Compound & Symmetry & Method & Result \\
\hline
hexagonal GdCu$_{5}$ & - & DFT (PBEsol) & conventional cell volume 86.68 Å³; number of atoms in the cell 6 \\
simple cubic tin & - & DFT (PBE) & unit-cell volume (1 atom) 29.43 Å³; volume per atom 29.43 Å³ \\
TiNb$_{4}$Mn$_{5}$ & P4/mmm, no. 123 & r2SCAN meta-GGA & unit cell volume (10 atoms) 139.7 Å³; volume per atom 13.97 Å³ \\
LiPbBr3 & Pm-3m & PET-MAD-S 1.6 (machine-learned potential) & unit cell volume 204.8 Å³; number of formula units Z 1; volume per atom 40.95 Å³ \\
CdHgS$_{2}$ & P4/mmm, no. 123 & DFT (PBEsol) & volume of the unit cell 80.21 Å³; number of formula units Z 1; volume per atom 20.05 Å³ \\
Ag4CaBi2 & R-3m & PET-OMat-S (machine-learned potential) & unit cell volume (hexagonal axes) 498.8 Å³; number of atoms in the cell 21 \\
WZnSi$_{2}$ & I$\bar{4}$m2, no. 119 & optB88-vdW & unit cell volume 115.4 Å³; number of atoms in the cell 8 \\
Sn$_{5}$Ge$_{3}$ & P$\bar{4}$3m, no. 215 & DFT-LDA & cell volume V (8 atoms) 232.8 Å³; volume per atom 29.10 Å³ \\